DFT results

formula & symmetry & theory & result \\
\hline
cubic HfBi$_{12}$O$_{20}$ & I23 & DFT-PBEsol & conventional cell volume 1055 Å³; number of atoms in the cell 66 \\
monoclinic BiSbS$_{3}$ & C2/m & DFT (LDA) & unit cell volume 463.0 Å³; number of formula units Z 4 \\
hexagonal diamond Sn & P63/mmc & PET-OMAD-S (machine-learned potential) & cell volume V (4 atoms) 139.1 Å³ \\
tetragonal Ge$_{2}$CO$_{2}$ & I-4m2 & PBE+D3(BJ) & volume of the unit cell 122.6 Å³; number of atoms in the cell 10 \\
rhombohedral ZnTi$_{3}$N & R-3m & r2SCAN+D3(BJ) & unit cell volume (hexagonal axes, 15 atoms) 201.3 Å³ \\
monoclinic Ag$_{4}$Pd$_{2}$Ba$_{3}$ & C2/m & DFT (r2SCAN) & cell volume 509.0 Å³; number of atoms in the cell 18; volume per atom 28.28 Å³ \\
hexagonal Mo$_{3}$TiSe$_{8}$ & P-6m2 & r2SCAN+rVV10 & volume of the unit cell (12 atoms) 252.1 Å³ \\
cubic NiTaSi & F-43m & AM05 & unit cell volume 176.0 Å³; number of formula units Z 4 \\
tetragonal TaFeSr$_{2}$O$_{6}$ & P4/mmm & vdW-DF-cx & unit cell volume (Z = 1) 123.8 Å³ \\
tetragonal calcium disulfide (CaS$_{2}$) & I4/mcm & DFT (r2SCAN) & volume of the conventional unit cell 251.5 Å³; number of formula units Z 4 \\
tetragonal lithium iron arsenide (LiFeAs) & P4/nmm & SevenNet-l3i5 (machine-learned potential) & cell volume V (6 atoms) 90.64 Å³ \\
orthorhombic sodium selenate (Na$_{2}$SeO$_{4}$) & Fddd & DFT (r2SCAN) & cell volume (56 atoms) 771.1 Å³; volume per atom 13.77 Å³ \\
chalcopyrite magnesium silicon arsenide & - & DFT-PBEsol & cell volume V (16 atoms) 374.1 Å³ \\
hexagonal Nb$_{2}$CP & P6$_{3}$/mmc & MACE-MPA-0 (machine-learned potential) & unit cell volume 109.8 Å³; number of atoms in the cell 8 \\
HfCu4ZnAl2 & P4/mmm & DFT-PBEsol & unit cell volume 109.5 Å³; number of formula units Z 1 \\
trigonal In$_{2}$B$_{2}$N$_{3}$As & P3m1 & r2SCAN+rVV10 & unit-cell volume 124.5 Å³; number of atoms in the cell 8; volume per atom 15.56 Å³ \\
PbSiGe2 & P3m1 & DFT (r2SCAN) & cell volume 209.8 Å³; number of atoms in the cell 8 \\
cubic barium metaplumbate & Pm-3m & DFT-PBEsol & volume of the conventional unit cell (Z = 1) 78.66 Å³; volume per atom 15.73 Å³ \\
Nb5Ag & Cmmm & DFT-PBEsol & cell volume (Z = 2) 208.0 Å³ \\
cubic In$_{3}$AlN$_{4}$ & P-43m & LAK & unit-cell volume 116.4 Å³; number of formula units Z 1 \\
orthorhombic W$_{3}$BP$_{2}$ & Fdd2 & DFT-PBE & cell volume 649.9 Å³; number of formula units Z 8 \\
Ni2AuIn & P4/mmm & SevenNet-l3i5 (machine-learned potential) & unit-cell volume 60.38 Å³; number of atoms in the cell 4 \\
hexagonal Bi$_{2}$Hg & P6/mmm & revTPSS & unit cell volume (Z = 1) 87.14 Å³; volume per atom 29.05 Å³ \\
tetragonal HfCrF$_{6}$ & I4/mmm & SevenNet-0 (machine-learned potential) & volume of the unit cell (Z = 2) 285.4 Å³ \\